DFT results

Mn3O2F4 (#5) by r2SCAN+U → electrons per atom (filled shells, Mn 3d) 4.9, band centre from the valence band top (filled shells, Mn 3d) -3.81 eV, electrons per atom (filled shells, O 2p) 5.1, band centre from the valence band top (filled shells, O 2p) -3.73 eV, electrons per atom (filled shells, F 2p) 5.7, band centre from the valence band top (filled shells, F 2p) -5.60 eV
Rb2LiTiSb2 (#72) by r2SCAN+rVV10 → electrons per atom (filled shells, Rb 4p) 6.0, band centre from the valence band top (filled shells, Rb 4p) -12.13 eV, electrons per atom (filled shells, Ti 3d) 2.8, band centre from the valence band top (filled shells, Ti 3d) -1.08 eV, electrons per atom (filled shells, Sb 5s) 1.7, band centre from the valence band top (filled shells, Sb 5s) -8.49 eV
La2Cu3Si (Fmmm) by r2SCAN → electrons per atom (filled shells, Si 3p) 3.3, band centre from the Fermi level (filled shells, Si 3p) -2.23 eV
Na2Ir(OH)6 (#2) by r2SCAN+rVV10 → electrons per atom (filled shells, Ir 5d) 6.8, band centre from the valence band top (filled shells, Ir 5d) -3.15 eV, electrons per atom (filled shells, O 2p) 5.0, band centre from the valence band top (filled shells, O 2p) -4.54 eV, electrons per atom (filled shells, H 1s) 0.3, band centre from the valence band top (filled shells, H 1s) -7.23 eV